First-principles data

Hf3SnN2 in P6_3/mmc, #194, (10-10) slab | r2SCAN (remark: on (10−10), next to Hf) | r2SCAN energy of N2 fragments coadsorbed on neighboring sites: -1.31 eV